Task: estimate the r2SCAN meta-GGA result for a 2D slab of AgSbGa2S5 (strained +1% along both in-plane axes) (remark: doubtful: the k-mesh, or the interpolation on it, may be too coarse).
Answer: WF 3.87 eV

Task: estimate the r2SCAN meta-GGA result for a (010)-oriented surface of Mg2In3Sn3 in Pmmm, no. 47 (terminated by In3Sn over Mg2Sn2).
Answer: WF 4.12 eV

Q: What does r2SCAN meta-GGA give for the (211) surface of ZrNbTc2 in Fm-3m?
A: The WF is 3.76 eV.

Task: estimate the r2SCAN meta-GGA result for a (110)-oriented surface of La4MgCo in F-43m, no. 216 (terminated by Mg over 5 La).
Answer: WF 2.82 eV

Measurements on ZrN (Fm-3m) find a work function of 3.9 eV.
Task: estimate the r2SCAN meta-GGA result for a (110)-oriented surface of rock-salt zirconium nitride (terminated by ZrN over ZrN).
Answer: WF 2.78 eV

Task: estimate the DFT (PBEsol) result for the (100) surface of Ti2WSi2 in P4/mbm (9.7 Å film).
Answer: WF 4.33 eV

Task: estimate the r2SCAN meta-GGA result for a (001)-oriented surface of ditantalum silicide in Pnma, no. 62 (terminated by Ta over Si).
Answer: WF 4.43 eV

Q: What does WC give for the (110) surface of MoAs2 in C2/m (9.1 Å film)?
A: The WF is 4.79 eV.

Q: What does r2SCAN meta-GGA give for the (110) surface of LiTiPt2 in Fm-3m?
A: The WF is 4.28 eV.

Q: What does DFT (PBEsol) give for a (0001)-oriented surface of Co2Sn3 in P6_3/mmc, no. 194 (d_slab = 18.9 Å)?
A: The WF is 4.23 eV.

Task: estimate the HSE06 hybrid DFT result for a (10-10)-oriented surface of Hf6AlAs2 in P-62m, no. 189 (d_slab = 12.5 Å).
Answer: WF 3.56 eV

Task: estimate the r2SCAN meta-GGA result for a (0001)-oriented surface of Zr5GeSb3 in P6_3/mcm, no. 193 (terminated by Zr3Sb3 over Zr2Ge).
Answer: WF 3.76 eV

Q: What does r2SCAN meta-GGA give for a (10-10)-oriented surface of Zr4GeC3 in P6_3/mmc, no. 194?
A: The WF is 3.54 eV.

Task: estimate the r2SCAN meta-GGA result for a (001)-oriented surface of Rh3P2 in P-4m2, no. 115 (terminated by Rh over P).
Answer: WF 4.91 eV

Q: What does r²SCAN+SOC give for a (110)-oriented surface of Zr2NbPd in P4/mmm, no. 123 (d_slab = 9.5 Å)?
A: The WF is 3.99 eV.

Task: estimate the r2SCAN meta-GGA result for a (111)-oriented surface of VFe in Pm-3m, no. 221.
Answer: WF 3.91 eV

Q: What does r2SCAN meta-GGA give for a (011)-oriented surface of NbVCr in Imma, no. 74 (terminated by Nb over V)?
A: The WF is 4.06 eV.

Task: estimate the HSE06 hybrid DFT result for a (10-10)-oriented surface of HfPd3Al2 in P-3m1, no. 164 (d_slab = 3.8 Å).
Answer: WF 3.63 eV

Q: What does HSE06 hybrid DFT give for a (010)-oriented surface of Au4Cu5Zn in C2/m, no. 12 (d_slab = 5.8 Å)?
A: The WF is 4.62 eV.

Q: What does r2SCAN meta-GGA give for a (10-11)-oriented surface of CaLa5In3 in P-62m, no. 189 (terminated by a half-occupied layer of LaIn over La and La)?
A: The WF is 2.97 eV.

Q: What does r2SCAN meta-GGA give for the (110) surface of Nb3Si2 in P4/mbm (ending in Si over Nb)?
A: The WF is 4.52 eV.

Q: What does r2SCAN meta-GGA give for a (01-12)-oriented surface of V3Mn3Si2 in R32, no. 155?
A: The WF is 4.48 eV.

Q: What does r2SCAN meta-GGA give for a (110)-oriented surface of L12 VPd3 (terminated by VPd over 2 Pd)?
A: The WF is 4.09 eV.

Q: What does r2SCAN meta-GGA give for a (001)-oriented surface of Sc3Co2Si3 in Cmcm, no. 63 (terminated by ScSi over Sc)?
A: The WF is 3.53 eV.